Formula & Space group & Theory & Result \\
\hline
GaPtMg2Sr & I4mm, no. 107 & r2SCAN & interband contribution to ε_2 at 0.5 eV 66; interband contribution to ε_2 at 0.75 eV 33; interband contribution to ε_2 at 1 eV 29; interband contribution to ε_2 at 1.25 eV 20; interband contribution to ε_2 at 1.5 eV 16; interband contribution to ε_2 at 2 eV 9.2 \\
TaCoSi & P21/m & r2SCAN & interband contribution to ε_2 at 3 eV 17; interband contribution to ε_2 at 5 eV 10 \\
Ni9Ti2Si & P4/mmm, no. 123 & r2SCAN & interband contribution to ε_2 at 3 eV 18; interband contribution to ε_2 at 5 eV 8.3 \\
InZn3Pd4La2 & P-4m2, no. 115 & r2SCAN & interband contribution to ε_2 at 3 eV 7.9; interband contribution to ε_2 at 5 eV 4.9 \\
SnMgSc4C2 & P-6m2, no. 187 & r2SCAN & interband contribution to ε_2 at 3 eV 8.4; interband contribution to ε_2 at 5 eV 5.9 \\
copper germanium selenide (Cu2GeSe3) & P31m, no. 157 & r2SCAN & interband contribution to ε_2 at 3 eV 6.3; interband contribution to ε_2 at 5 eV 7.3 \\
Sr2Au4SnGe3 & P-4m2 & r2SCAN & interband contribution to ε_2 at 3 eV 11; interband contribution to ε_2 at 5 eV 6.3 \\
Mg2Pd3Sn & Cmmm & r2SCAN & interband contribution to ε_2 at 0.5 eV 69; interband contribution to ε_2 at 0.75 eV 40; interband contribution to ε_2 at 1 eV 17; interband contribution to ε_2 at 1.25 eV 9.4; interband contribution to ε_2 at 1.5 eV 5.9; interband contribution to ε_2 at 2 eV 5.9 \\
Ti5ScN4 & C2/m, no. 12 & r2SCAN & interband contribution to ε_2 at 3 eV 12; interband contribution to ε_2 at 5 eV 8.4 \\
SrRuAl11 & C2/m & r2SCAN & interband contribution to ε_2 at 3 eV 18; interband contribution to ε_2 at 5 eV 5.4 \\
RuMnTiHf & F-43m, no. 216 & r2SCAN & interband contribution to ε_2 at 3 eV 20; interband contribution to ε_2 at 5 eV 14 \\
Fe6MnP4 & P-6m2, no. 187 & r2SCAN & interband contribution to ε_2 at 0.5 eV 49; interband contribution to ε_2 at 0.75 eV 41; interband contribution to ε_2 at 1 eV 37; interband contribution to ε_2 at 1.25 eV 33; interband contribution to ε_2 at 1.5 eV 28; interband contribution to ε_2 at 2 eV 21 \\
Ga6Au3La2 & P-62m, no. 189 & r2SCAN & interband contribution to ε_2 at 3 eV 19; interband contribution to ε_2 at 5 eV 7.5 \\
SnNbHf & P4/nmm, no. 129 & r2SCAN & interband contribution to ε_2 at 3 eV 17; interband contribution to ε_2 at 5 eV 8.5 \\
Ca3GaSi3 & Imm2 & r2SCAN & interband contribution to ε_2 at 0.5 eV 18; interband contribution to ε_2 at 0.75 eV 19; interband contribution to ε_2 at 1 eV 19; interband contribution to ε_2 at 1.25 eV 14; interband contribution to ε_2 at 1.5 eV 9.5; interband contribution to ε_2 at 2 eV 7.0 \\
Ag2TlRb2Br7 & I4/mmm, no. 139 & r2SCAN+rVV10 & interband contribution to ε_2 at 3 eV 0.21; interband contribution to ε_2 at 5 eV 1.3 \\
Al7CuSr2 & P-4m2, no. 115 & r2SCAN & interband contribution to ε_2 at 0.5 eV 38; interband contribution to ε_2 at 0.75 eV 38; interband contribution to ε_2 at 1 eV 29; interband contribution to ε_2 at 1.25 eV 24; interband contribution to ε_2 at 1.5 eV 23; interband contribution to ε_2 at 2 eV 29 \\
GaCaBaGe & Amm2, no. 38 & r2SCAN & interband contribution to ε_2 at 0.5 eV 4.9; interband contribution to ε_2 at 0.75 eV 7.8; interband contribution to ε_2 at 1 eV 11; interband contribution to ε_2 at 1.25 eV 14; interband contribution to ε_2 at 1.5 eV 12; interband contribution to ε_2 at 2 eV 17 \\
Y2Pd5Ge2 & P4/mmm & r2SCAN & interband contribution to ε_2 at 0.5 eV 55; interband contribution to ε_2 at 0.75 eV 47; interband contribution to ε_2 at 1 eV 32; interband contribution to ε_2 at 1.25 eV 33; interband contribution to ε_2 at 1.5 eV 33; interband contribution to ε_2 at 2 eV 22 \\
Ga3Zn4PdY2 & P-4m2, no. 115 & r2SCAN & interband contribution to ε_2 at 3 eV 13; interband contribution to ε_2 at 5 eV 8.1 \\
AuCu5Ge & Cmmm, no. 65 & r2SCAN & interband contribution to ε_2 at 3 eV 9.7; interband contribution to ε_2 at 5 eV 5.6 \\
PdAs3 & Im-3, no. 204 & r2SCAN & interband contribution to ε_2 at 0.5 eV 49; interband contribution to ε_2 at 0.75 eV 30; interband contribution to ε_2 at 1 eV 21; interband contribution to ε_2 at 1.25 eV 20; interband contribution to ε_2 at 1.5 eV 23; interband contribution to ε_2 at 2 eV 23 \\
Mo8P5 & Pm, no. 6 & r2SCAN & interband contribution to ε_2 at 0.5 eV 88; interband contribution to ε_2 at 0.75 eV 62; interband contribution to ε_2 at 1 eV 46; interband contribution to ε_2 at 1.25 eV 39; interband contribution to ε_2 at 1.5 eV 32; interband contribution to ε_2 at 2 eV 24 \\
GaAg5 & C2/m, no. 12 & r2SCAN & interband contribution to ε_2 at 0.5 eV 82; interband contribution to ε_2 at 0.75 eV 46; interband contribution to ε_2 at 1 eV 26; interband contribution to ε_2 at 1.25 eV 17; interband contribution to ε_2 at 1.5 eV 9.6; interband contribution to ε_2 at 2 eV 8.3 \\